Q: What does r2SCAN+rVV10 and r2SCAN give for Rb$_3$InS$_3$ in C2/m, no. 12?
A: The Fröhlich coupling constant α for electrons is 2.22, the electron-polaron binding energy E$_b$ is 54 meV, the polaron mass for electrons is 0.53 m_e and the average longitudinal optical (LO) phonon energy is 23 meV.

Q: What does r²SCAN give for CaTeO$_3$ in P2$_1$, no. 4?
A: The Fröhlich coupling constant α for electrons is 6.07, the hole Fröhlich parameter α$_h$ is 7.09 and the average longitudinal optical (LO) phonon energy is 43 meV.

Task: estimate the r²SCAN result for Sr$_2$Ca(BO$_3$)$_2$ in C2/m, no. 12.
Answer: Fröhlich coupling constant α for electrons 3.18, electron-polaron binding energy E$_b$ 177 meV, polaron mass for electrons 1.2 m_e, hole Fröhlich parameter α$_h$ 6.07 and average longitudinal optical (LO) phonon energy 53 meV

Q: What does r²SCAN give for zircon-type TmVO$_4$?
A: The Fröhlich coupling constant α for electrons is 2.73, the electron-polaron binding energy E$_b$ is 174 meV, the polaron mass for electrons is 2.1 m_e, the hole Fröhlich parameter α$_h$ is 5.57 and the average longitudinal optical (LO) phonon energy is 62 meV.

Task: estimate the r2SCAN+rVV10 and r2SCAN result for Al2SbAs in P-4m2.
Answer: Fröhlich coupling constant α for electrons 0.128, electron-polaron binding energy E$_b$ 5.8 meV, polaron mass for electrons 0.20 m_e, hole Fröhlich parameter α$_h$ 0.181, polaron binding energy E$_p$ (holes) 8.2 meV and hole polaron effective mass 0.35 m_e

Q: What does r2SCAN+rVV10 and r2SCAN give for GeSb$_4$S$_7$ in P2$_1$/m, no. 11?
A: The Fröhlich coupling constant α for electrons is 1.11, the electron-polaron binding energy E$_b$ is 28 meV, the polaron mass for electrons is 0.47 m_e, the hole Fröhlich parameter α$_h$ is 1.88, the polaron binding energy E$_p$ (holes) is 47 meV and the hole polaron effective mass is 1.8 m_e.

Q: What does r²SCAN give for Ca2Hf3O8 in C2/m?
A: The Fröhlich coupling constant α for electrons is 3.00, the electron-polaron binding energy E$_b$ is 225 meV, the polaron mass for electrons is 2.0 m_e and the average longitudinal optical (LO) phonon energy is 72 meV.

Task: estimate the r²SCAN result for BiCrO4F in C2/m.
Answer: Fröhlich coupling constant α for electrons 5.86, hole Fröhlich parameter α$_h$ 5.23, polaron binding energy E$_p$ (holes) 254 meV and average longitudinal optical (LO) phonon energy 45 meV

Task: estimate the r2SCAN+rVV10 and r2SCAN result for HgI2-type ZnCl$_2$.
Answer: Fröhlich coupling constant α for electrons 2.36, electron-polaron binding energy E$_b$ 57 meV, polaron mass for electrons 0.61 m_e, hole Fröhlich parameter α$_h$ 5.20, polaron binding energy E$_p$ (holes) 133 meV and average longitudinal optical (LO) phonon energy 24 meV

Task: estimate the r²SCAN result for Ba$_3$AlO$_4$F in Pnma, no. 62.
Answer: Fröhlich coupling constant α for electrons 3.81, electron-polaron binding energy E$_b$ 187 meV, polaron mass for electrons 2.1 m_e, hole Fröhlich parameter α$_h$ 8.69 and average longitudinal optical (LO) phonon energy 46 meV

Q: What does r²SCAN give for Ba3Si2B6O16 in P-1?
A: The Fröhlich coupling constant α for electrons is 2.96, the electron-polaron binding energy E$_b$ is 179 meV, the polaron mass for electrons is 1.1 m_e and the average longitudinal optical (LO) phonon energy is 58 meV.

Q: What does r²SCAN give for La$_3$YV$_4$O$_{16}$ in C222, no. 21?
A: The Fröhlich coupling constant α for electrons is 3.05, the electron-polaron binding energy E$_b$ is 189 meV, the polaron mass for electrons is 2.4 m_e and the average longitudinal optical (LO) phonon energy is 59 meV.

Task: estimate the r²SCAN result for Rb$_2$PtH$_4$ in P4$_2$/mnm, no. 136.
Answer: Fröhlich coupling constant α for electrons 4.88, electron-polaron binding energy E$_b$ 104 meV, polaron mass for electrons 3.3 m_e and average longitudinal optical (LO) phonon energy 20 meV

Task: estimate the r²SCAN result for Ba$_3$Zn$_3$(TeO$_6$)(PO$_4$)$_2$ in P321, no. 150.
Answer: Fröhlich coupling constant α for electrons 3.24, electron-polaron binding energy E$_b$ 145 meV, polaron mass for electrons 1.0 m_e, hole Fröhlich parameter α$_h$ 9.63 and average longitudinal optical (LO) phonon energy 43 meV

Task: estimate the r²SCAN result for Sm(SO$_4$)(OH) in P2$_1$/c, no. 14.
Answer: Fröhlich coupling constant α for electrons 5.15, electron-polaron binding energy E$_b$ 305 meV and average longitudinal optical (LO) phonon energy 54 meV

Task: estimate the r²SCAN result for BaVSbO$_6$ in P$\bar{3}$1c, no. 163.
Answer: Fröhlich coupling constant α for electrons 4.48, electron-polaron binding energy E$_b$ 219 meV, polaron mass for electrons 4.2 m_e and average longitudinal optical (LO) phonon energy 49 meV

Task: estimate the r²SCAN result for InBF$_4$ in Pnma, no. 62.
Answer: Fröhlich coupling constant α for electrons 7.93, hole Fröhlich parameter α$_h$ 27.3 and average longitudinal optical (LO) phonon energy 24 meV

Task: estimate the r²SCAN result for ZnTiN$_2$ in I$\bar{4}$2d, no. 122.
Answer: Fröhlich coupling constant α for electrons 0.723, electron-polaron binding energy E$_b$ 64 meV, polaron mass for electrons 0.84 m_e, hole Fröhlich parameter α$_h$ 0.864, polaron binding energy E$_p$ (holes) 76 meV and hole polaron effective mass 1.2 m_e

Task: estimate the r²SCAN result for Al2TeS4 in I4/m.
Answer: Fröhlich coupling constant α for electrons 1.95, electron-polaron binding energy E$_b$ 69 meV, polaron mass for electrons 1.4 m_e, hole Fröhlich parameter α$_h$ 1.94, polaron binding energy E$_p$ (holes) 68 meV and hole polaron effective mass 1.5 m_e

Task: estimate the r²SCAN result for BaHo$_2$ZnO$_5$ in Pnma, no. 62.
Answer: Fröhlich coupling constant α for electrons 2.56, electron-polaron binding energy E$_b$ 159 meV, polaron mass for electrons 1.4 m_e, hole Fröhlich parameter α$_h$ 3.21, polaron binding energy E$_p$ (holes) 200 meV and hole polaron effective mass 2.8 m_e

Q: What does r²SCAN give for La4O4SeS2 in Amm2?
A: The Fröhlich coupling constant α for electrons is 1.87, the electron-polaron binding energy E$_b$ is 82 meV, the polaron mass for electrons is 0.75 m_e, the hole Fröhlich parameter α$_h$ is 2.69, the polaron binding energy E$_p$ (holes) is 116 meV and the hole polaron effective mass is 2.4 m_e.

Task: estimate the r²SCAN result for Ti3Pt4Bi2Sb2 in I-42m.
Answer: Fröhlich coupling constant α for electrons 0.130, electron-polaron binding energy E$_b$ 3.4 meV, polaron mass for electrons 0.52 m_e, hole Fröhlich parameter α$_h$ 0.155, polaron binding energy E$_p$ (holes) 4.0 meV and hole polaron effective mass 0.62 m_e

Q: What does r²SCAN give for Ag$_3$PO$_4$ in C2/c, no. 15?
A: The Fröhlich coupling constant α for electrons is 2.23, the electron-polaron binding energy E$_b$ is 72 meV, the polaron mass for electrons is 0.91 m_e, the hole Fröhlich parameter α$_h$ is 3.64, the polaron binding energy E$_p$ (holes) is 121 meV and the hole polaron effective mass is 3.7 m_e.

Task: estimate the r²SCAN result for SrTiSi$_2$O$_7$ in Cmcm, no. 63.
Answer: Fröhlich coupling constant α for electrons 8.63, hole Fröhlich parameter α$_h$ 5.51 and average longitudinal optical (LO) phonon energy 61 meV